Simulation summary

formula; space group; theory; remark; result
monoclinic C₃FN; #11; HSE06+D3; doubtful: two programs disagree under rVV10; "unit cell volume 163.4 Å³; number of atoms in the cell 10"
rutile titanium(IV) oxide; #136; GGA-PBE; -; "cell volume 63.95 Å³; number of formula units Z 2"
trigonal Se; P3221; revPBE+D3(BJ); -; "cell volume 69.93 Å³; number of atoms in the cell 3"
Sr2IrO4; P4/mmm; MACE-MPA-0 (machine-learned potential); -; "unit cell volume 117.2 Å³; number of formula units Z 1; volume per atom 16.74 Å³"
trigonal MgInFeCl₆; #149; GGA-PBEsol; -; "unit-cell volume 208.0 Å³; number of formula units Z 1"
zinc-blende GaP; F-43m; LDA; -; "volume of the unit cell 157.1 Å³; number of formula units Z 4; volume per atom 19.64 Å³"
monoclinic TaMoO₄; #14; GGA-PBE; -; "unit cell volume (Z = 2) 131.7 Å³; volume per atom 10.98 Å³"
orthorhombic Ga₄TiIr₅O₂₀; #65; r²SCAN; -; "cell volume V 626.4 Å³; number of formula units Z 2"
orthorhombic MnGa₂Si₃; #65; r²SCAN; -; "unit cell volume 2572 Å³; number of atoms in the cell 144"
orthorhombic PbCd₄S₅; #44; PET-MAD-S 1.6 (machine-learned potential); -; "volume of the unit cell 541.4 Å³; number of atoms in the cell 20"
tetragonal MoPt₄; #139; PET-OMAD-S (machine-learned potential); -; "cell volume V 149.7 Å³; number of formula units Z 2"
monoclinic Dy₄MgS₇; #8; r2SCAN+rVV10; -; unit cell volume (24 atoms) 521.0 Å³